DFT results

According to r2SCAN, monoclinic Y-Ni-Al compound Y₂Ni₂Al₃ (C2/m) has an elastic constant (C44) of 87.8 GPa, an elastic constant (C55) of 57.4 GPa, an elastic constant (C66) of 51.6 GPa, an elastic constant (C15) of -3.9 GPa, an elastic constant (C25) of -9.2 GPa and an elastic constant (C35) of 25.3 GPa.
According to r²SCAN+rVV10, hexagonal Sr-Cu-Bi compound SrCuBi (P6₃/mmc) has an elastic constant (C11) of 118 GPa, an elastic constant (C12) of 37.8 GPa, an elastic constant (C13) of 22.5 GPa, an elastic constant (C33) of 63.5 GPa and an elastic constant (C44) of 29.9 GPa.
According to r²SCAN+rVV10, triclinic C₁₆H₂₈N₂O₄ (P-1) has an elastic constant (C44) of 7.8 GPa, an elastic constant (C55) of 6.1 GPa, an elastic constant (C66) of 8.5 GPa, an elastic constant (C14) of -2.2 GPa, an elastic constant (C15) of -1.5 GPa and an elastic constant (C16) of -0.9 GPa.
According to r2SCAN, orthorhombic Fe-Co-Al compound FeCo₅Al₆ (Cmmm) has an elastic constant (C44) of 164 GPa, an elastic constant (C55) of 164 GPa and an elastic constant (C66) of 124 GPa.
At the r2SCAN level, triclinic AgBi₃O₁₀P₂ (P1) shows an elastic constant (C24) of 10.0 GPa, an elastic constant (C25) of -1.7 GPa, an elastic constant (C26) of -14.0 GPa, an elastic constant (C34) of -4.7 GPa, an elastic constant (C35) of -15.9 GPa and an elastic constant (C36) of 17.7 GPa.
At the r2SCAN level, orthorhombic La-Rh-Ga compound LaRhGa₂ (Cmcm) shows an elastic constant (C11) of 157 GPa, an elastic constant (C12) of 69.9 GPa, an elastic constant (C13) of 106 GPa, an elastic constant (C22) of 86.5 GPa, an elastic constant (C23) of 62.5 GPa and an elastic constant (C33) of 94.1 GPa.
According to r²SCAN+U, triclinic Sr₆MgW₄O₁₈ (strontium magnesium tungsten oxide) (P1) has an elastic constant (C44) of 40.7 GPa, an elastic constant (C55) of 48.2 GPa, an elastic constant (C66) of 39.2 GPa, an elastic constant (C14) of -8.2 GPa, an elastic constant (C15) of -5.9 GPa and an elastic constant (C16) of 17.2 GPa.
At the r²SCAN+U level, triclinic LiWF₆ (lithium tungsten fluoride) (P-1) shows an elastic constant (C45) of 0.6 GPa, an elastic constant (C46) of -2.2 GPa and an elastic constant (C56) of -5.1 GPa.
At the r2SCAN level, monoclinic Mo₈P₅ (molybdenum phosphide) (Pm) shows an elastic constant (C46) of 1.2 GPa.
At the r2SCAN level, cubic Ca₃ZnO (calcium zinc oxide) (Pm-3m) shows an elastic constant (C11) of 75.7 GPa, an elastic constant (C12) of 39.4 GPa and an elastic constant (C44) of 44.1 GPa.
According to r2SCAN, orthorhombic Li₂O₆SnTe (Pnn2) has an elastic constant (C11) of 145 GPa, an elastic constant (C12) of 41.8 GPa, an elastic constant (C13) of 73.2 GPa, an elastic constant (C22) of 271 GPa, an elastic constant (C23) of 93.9 GPa and an elastic constant (C33) of 214 GPa.
At the r2SCAN level, monoclinic Ba₂CaO₁₅Sr₂Ti₅ (Pm) shows an elastic constant (C44) of 82.9 GPa, an elastic constant (C55) of 51.1 GPa, an elastic constant (C66) of 110 GPa, an elastic constant (C15) of -11.4 GPa, an elastic constant (C25) of -6.9 GPa and an elastic constant (C35) of -40.4 GPa.
At the r²SCAN+U level, trigonal Ni₄Ta₂O₉ (nickel tantalum oxide) (P-3c1) shows an elastic constant (C11) of 302 GPa, an elastic constant (C12) of 145 GPa, an elastic constant (C13) of 132 GPa, an elastic constant (C33) of 305 GPa, an elastic constant (C44) of 70.9 GPa and an elastic constant (C14) of 5.1 GPa.
According to r2SCAN, orthorhombic Sr-Mg-Al compound Sr₆MgAl₂ (Immm) has an elastic constant (C44) of 11.9 GPa, an elastic constant (C55) of 12.5 GPa and an elastic constant (C66) of 14.8 GPa.
According to r²SCAN+rVV10, rhombohedral InSbSe₂ (R-3m) has an elastic constant (C11) of 85.3 GPa, an elastic constant (C12) of 25.1 GPa, an elastic constant (C13) of 34.9 GPa, an elastic constant (C33) of 50.7 GPa, an elastic constant (C44) of 41.5 GPa and an elastic constant (C14) of 21.7 GPa.
At the r2SCAN level, hexagonal Ba-Ir-Al compound BaIr₂Al₉ (P6/mmm) shows an elastic constant (C11) of 174 GPa, an elastic constant (C12) of 72.8 GPa, an elastic constant (C13) of 45.9 GPa, an elastic constant (C33) of 168 GPa and an elastic constant (C44) of 71.1 GPa.
According to r2SCAN, monoclinic ZnH₂C₄O₄ (C2/c) has an elastic constant (C11) of 88.3 GPa, an elastic constant (C12) of 23.0 GPa, an elastic constant (C13) of 23.6 GPa, an elastic constant (C22) of 16.7 GPa, an elastic constant (C23) of 3.0 GPa and an elastic constant (C33) of 20.9 GPa.
According to r2SCAN, cubic Sr-Ga compound Sr₈Ga₇ (P2₁3) has an elastic constant (C11) of 60.5 GPa, an elastic constant (C12) of 16.6 GPa and an elastic constant (C44) of 21.1 GPa.
According to r2SCAN, orthorhombic Zr₄CuN₂ (zirconium copper nitride) (Cmcm) has an elastic constant (C11) of 325 GPa, an elastic constant (C12) of 126 GPa, an elastic constant (C13) of 98.6 GPa, an elastic constant (C22) of 301 GPa, an elastic constant (C23) of 116 GPa and an elastic constant (C33) of 313 GPa.
According to r2SCAN, monoclinic ZnPdF₄ (zinc palladium fluoride) (C2/c) has an elastic constant (C11) of 151 GPa, an elastic constant (C12) of 66.9 GPa, an elastic constant (C13) of 82.3 GPa, an elastic constant (C22) of 114 GPa, an elastic constant (C23) of 82.5 GPa and an elastic constant (C33) of 145 GPa.
At the r²SCAN+rVV10 level, orthorhombic Ag₂BiGeS₄ (Pmn2₁) (remark: elastically unstable) shows an elastic constant (C44) of -5.6 GPa, an elastic constant (C55) of 5.0 GPa and an elastic constant (C66) of 14.0 GPa.
According to r2SCAN, Sc2FeRu3 (R-3m) has an elastic constant (C11) of 264 GPa, an elastic constant (C12) of 168 GPa, an elastic constant (C13) of 117 GPa, an elastic constant (C33) of 274 GPa, an elastic constant (C44) of 50.8 GPa and an elastic constant (C14) of 12.6 GPa.
At the r2SCAN level, monoclinic Sc₇C₅ (scandium carbide) (C2/m) shows an elastic constant (C46) of 15.3 GPa.
At the r2SCAN level, tetragonal La-Y-Au compound LaY₂Au₂ (P4/mbm) (remark: elastically unstable) shows an elastic constant (C11) of 69.1 GPa, an elastic constant (C12) of 90.6 GPa, an elastic constant (C13) of 55.2 GPa, an elastic constant (C33) of 83.8 GPa, an elastic constant (C44) of 23.4 GPa and an elastic constant (C66) of 20.1 GPa.